Ta2ReSi(100) surface in P42/nbc
functional: r²SCAN
work function φ: 3.96 eV

AuAg2In(100) surface in I-4m2, 6.3 Å slab
functional: MS1
work function φ: 4.29 eV

CsRh3O6 in C2/m, (100) surface
functional: r²SCAN
work function φ: 4.62 eV

nickel(II) sulfide(110) surface in Fm-3m, NSP calculation
functional: r²SCAN
work function φ: 4.84 eV

Ba3Al5(10-11) surface in P63/mmc, Ba termination above Al
functional: r²SCAN
work function φ: 2.48 eV

Ag2Al(100) surface in P4/nmm, 10.0 Å slab
functional: r2SCAN+rVV10
work function φ: 4.24 eV

Ba2Sc2Sb2P(100) surface in I4/mmm, 7.4 Å slab
functional: HSE06
work function φ: 2.92 eV

Zr5Al3 in I4/mcm, (101) surface, ending in Zr over Al
functional: r²SCAN
work function φ: 3.73 eV
lab value: Zr5Al3 (phase not stated): work function 3 eV (1550 K, approximate)

Zr5In2C3(0001) surface in R-3m, In termination above Zr and C
functional: r²SCAN
work function φ: 4.26 eV

LaNi3Zn2, thin film exposing the (110) face, approximately 12 Å thick, indexed in the ordered unit cell, with Pt on the outermost Ni sites
functional: HSE12
work function φ: 3.82 eV

Ti4C3O(01-18) surface in R-3m, Ti4C3O termination above Ti4C3O
functional: r²SCAN
work function φ: 3.43 eV

Ru2FeAl(100) surface in Fm-3m, FeAl termination above 2 Ru
functional: r²SCAN
work function φ: 3.33 eV

Mn in P4132, (111) surface, ending in Mn over 3 Mn
functional: r²SCAN
work function φ: 4.02 eV
lab value: Mn (bcc): work function 4.1 eV

TiRhZn in P-3m1, (11-20) surface
functional: r²SCAN
work function φ: 4.26 eV

L12 TiIr3(311) surface in Pm-3m, 5.8 Å slab
functional: GGA-PBEsol
work function φ: 4.63 eV

Sr2Sb in I4/mmm, (101) surface, ending in half a plane of Sr over Sr and Sb
functional: r2SCAN+rVV10
work function φ: 2.41 eV

cubic Laves phase PuNi2(100) surface in Fd-3m, Pu termination above 2 Ni
functional: r²SCAN
work function φ: 2.78 eV

Li2CuGe2(02-21) surface in R-3m
functional: r²SCAN
work function φ: 3.19 eV

Ta3C2 in Immm, (130) surface
functional: r²SCAN
work function φ: 3.84 eV

Ba7CaIr2O12 in R32, (01-12) surface, ending in 2 Ba (out of Ba3Ca) over O
functional: r²SCAN
remark: The ionisation energy lies outside the usual range, so it may be wrong
work function φ: 1.27 eV

MgCo4Ge6(001) surface in I-42m, 8.6 Å slab
functional: LDA
remark: doubtful
work function φ: 4.90 eV

Sc4RhPt2Zn in R-3m, (10-11) surface, ending in Sc over Pt, Sc and Rh
functional: r²SCAN
work function φ: 3.21 eV

HfFeSi2(010) surface in Immm, Si (out of HfSi4) termination above Si
functional: r²SCAN
work function φ: 4.87 eV

HfTaFe4(100) surface in F-43m, 2 Fe termination above Ta
functional: r²SCAN
work function φ: 4.06 eV